Calculated properties

[r2SCAN+rVV10 with HSE06 band edges] Pm-3m ScAl3(110) on P-4m2 AlInAs2(112) [zincblende (110)] (remark: this method failed a lab check: a barrier's change between two metals on one substrate): n-type Schottky barrier height = 0.784 eV, p-type Schottky barrier height = 0.614 eV
[r2SCAN+rVV10 with HSE06 band edges] Pm-3m SrHg(111) contact on Pnma GeS(100) (remark: this method failed a lab check: a barrier's change between two metals on one substrate): n-type Schottky barrier height = 0.69 eV, p-type Schottky barrier height = 1.00 eV
[r2SCAN+rVV10 with HSE06 band edges] Fm-3m Ca(111) on P63/mmc BaAgSb(10-10) (remark: this method failed a lab check: a barrier's change between two metals on one substrate): n-type Schottky barrier height = 0.336 eV, p-type Schottky barrier height = 0.0193 eV
[r2SCAN+rVV10 with HSE06 band edges] Pnma Cr3C2(001) contact on Pna21 BiInO3(100) (remark: this method failed a lab check: a barrier's change between two metals on one substrate): n-type Schottky barrier height = 1.30 eV, p-type Schottky barrier height = 2.54 eV